{"compound": "tetragonal AgInTe4Zn2", "space_group": "I-4", "method": "r2SCAN+rVV10", "cell volume [Å³]": 489.6, "number of formula units Z": 2}
{"compound": "tetragonal Mg3Rh4Ti", "space_group": "P4/mmm", "method": "MACE-MPA-0 (machine-learned potential)", "conventional cell volume [Å³]": 120.0, "number of formula units Z": 1, "volume per atom [Å³]": 15.00}
{"compound": "tetragonal As2BaCuNi", "space_group": "I-4m2", "method": "SevenNet-l3i5 (machine-learned potential)", "volume of the conventional unit cell (10 atoms) [Å³]": 205.9}
{"compound": "In3AsSb2", "space_group": "Imm2", "method": "vdW-DF-C09", "unit-cell volume [Å³]": 394.7, "number of atoms in the cell": 12}
{"compound": "cubic Ge3N4", "space_group": "I-43d", "method": "PW91", "conventional cell volume (Z = 4) [Å³]": 331.8}
{"compound": "orthorhombic Au7NaRb2", "space_group": "Cmmm", "method": "DFT-r2SCAN", "conventional cell volume [Å³]": 531.6, "number of atoms in the cell": 20}
{"compound": "MgSiSb2", "space_group": "Pna21", "method": "MACE-MPA-0+D3(BJ) (machine-learned potential)", "unit cell volume (Z = 4) [Å³]": 478.5, "volume per atom [Å³]": 29.91}
{"compound": "tetragonal Au2CdSe4Sn", "space_group": "I-42m", "method": "DFT-PBEsol", "unit cell volume (16 atoms) [Å³]": 432.6, "volume per atom [Å³]": 27.04}
{"compound": "tetragonal Al2AuTi", "space_group": "P4/mmm", "method": "DFT-PBEsol", "cell volume V [Å³]": 62.16, "number of formula units Z": 1, "volume per atom [Å³]": 15.54}
{"compound": "scheelite-type BaMoO4", "space_group": "I41/a", "method": "r2SCANh", "cell volume [Å³]": 400.1, "number of atoms in the cell": 24, "volume per atom [Å³]": 16.67}
{"compound": "trigonal CrLaMnO6", "space_group": "P-31c", "method": "r2SCAN+U", "cell volume (18 atoms) [Å³]": 219.6}
{"compound": "tetragonal Cd2SSe", "space_group": "P-4m2", "method": "DFT-r2SCAN", "unit cell volume [Å³]": 108.8, "number of formula units Z": 1}
{"compound": "monoclinic B2O6SiSr", "space_group": "C2/c", "method": "DFT-PBE", "unit cell volume [Å³]": 356.4, "number of atoms in the cell": 40}
{"compound": "monoclinic B4O9Sc2", "space_group": "C2", "method": "DFT-r2SCAN", "conventional cell volume (Z = 2) [Å³]": 339.9}
{"compound": "tetragonal Ca2O6RuZn", "space_group": "I4/m", "method": "DFT-r2SCAN", "unit cell volume (Z = 2) [Å³]": 227.7}
{"compound": "Al2SbBr", "space_group": "Cm", "method": "PBE+D3(BJ)", "unit cell volume (24 atoms) [Å³]": 666.7, "volume per atom [Å³]": 27.78}
{"compound": "Zr2RuSi3", "space_group": "P63/mmc", "method": "DFT-HSE06", "volume of the conventional unit cell (Z = 2) [Å³]": 181.6}
{"compound": "cubic LuPd3", "space_group": "Pm-3m", "method": "DFT (LDA)", "conventional cell volume [Å³]": 62.76, "number of atoms in the cell": 4}
{"compound": "SrMn3V4O12", "space_group": "Im-3", "method": "DFT-PBE", "unit cell volume (Z = 2) [Å³]": 416.4}
{"compound": "cubic Br6Rb2Zr", "space_group": "Fm-3m", "method": "DFT-PBEsol", "unit cell volume [Å³]": 1195, "number of formula units Z": 4}
{"compound": "InAlNSb", "space_group": "Pm", "method": "PBE+D3(BJ)", "unit-cell volume [Å³]": 158.4, "number of atoms in the cell": 8}
{"compound": "MnRhAs", "space_group": "P-62m", "method": "DFT-r2SCAN", "unit cell volume (9 atoms) [Å³]": 135.1}
{"compound": "CdZn4SSe4", "space_group": "Imm2", "method": "DFT-PBEsol", "unit cell volume [Å³]": 454.9, "number of atoms in the cell": 20}
{"compound": "tetragonal perovskite BaO3Ti", "method": "DFT-PBEsol", "volume of the conventional unit cell (5 atoms) [Å³]": 63.78}